Calculated properties

## Li<sub>2</sub>B<sub>4</sub>O<sub>7</sub> (LTB) [I4<sub>1</sub>cd, tetragonal]
DFT-HSE06 results
electronic permittivity: 2.41

## F-43m ZnS(110) on F-43m CuBr(110)
r²SCAN+rVV10 results
work of separation: 0.84 J/m²
shortest distance across: 2.19 Å
interface dipole: -0.11 eV

## Rh<sub>2</sub>ZnIn<sub>2</sub> [Immm, orthorhombic]
DFT-r2SCAN results
states at the Fermi level: 0.31 per eV per atom

## Cd3GeN [Pm-3m], on the lattice of Mg3GeN
MS2 results
density of states within about 0.2 eV of the Fermi level: 0.385 states/eV per atom

## Sc<sub>3</sub>Cu<sub>7</sub>Zn<sub>2</sub> [R-3m, rhombohedral]
DFT-r2SCAN results
width of hyperbolic range: 0.00 eV
mean interband ε2 from 800 to 2500 nm: 42

## P2/c InNbO4(110) on F-43m BN(110)
r²SCAN+rVV10 results
work of separation: 1.83 J/m²
shortest distance across: 1.49 Å
interface dipole: -1.40 eV

## LaHfSn<sub>3</sub> [P6<sub>3</sub>/mmc, hexagonal]
DFT-r2SCAN results
resistivity times mean free path along worst axis: 42.5 ×10⁻¹⁶ Ω m²

## Be<sub>2</sub>SnSiAs<sub>4</sub> [I-4, tetragonal], +1.6% biaxial strain in the (110) plane
TASK results
computed band gap: 1.11 eV

## ZrFeIrAl [F-43m, cubic]
r²SCAN shifted to the HSE06 gap results
direct absorption at 589 nm: 30 per μm
efficiency of an ideal solar cell 0.5 μm thick by direct absorption: 29.3 %

## InAsTe<sub>3</sub> [P2<sub>1</sub>/m, monoclinic]
r²SCAN+rVV10 results
mean phonon frequency (In): 95 cm-1
mean phonon frequency (As): 118 cm-1
mean phonon frequency (Te): 93 cm-1

## Mg2B2O5 [P21/c]
DFT-r2SCAN results
energy above hull: 0.0 meV/atom
cohesive energy: 6.18 eV/atom
density: 2.92 g/cm³
experiment: density = 2.91 g/cm³ (suanite, measured specific gravity)

## CaRh3GeSi [P-6m2]
DFT-r2SCAN results
volume: 16.6 Å³/atom